r2SCAN+rVV10 run on silver copper niobium selenide (AgCu2NbSe4) (#111), at a temperature of 300 K finished: median free path (heat carriers) = 110 nm, median speed (heat carriers) = 1.6 km/s, median lifetime (heat carriers) = 62 ps
DFT (r2SCAN) run on Mg2 Mo1 O7 Se1 (#4), at a temperature of 600 K finished: median free path (heat carriers) = 8.8 nm, median speed (heat carriers) = 2.5 km/s, median lifetime (heat carriers) = 2.8 ps
r2SCAN+rVV10 run on Ge1 Mn1 Te4 Tl2 (#121), at a temperature of 300 K finished: median free path (heat carriers) = 3.3 nm, median speed (heat carriers) = 1.2 km/s, median lifetime (heat carriers) = 3.1 ps
r2SCAN+rVV10 run on barium gadolinium copper selenide (BaGdCuSe3) (#63), at a temperature of 300 K finished: median free path (heat carriers) = 22 nm, median speed (heat carriers) = 1.8 km/s, median lifetime (heat carriers) = 12 ps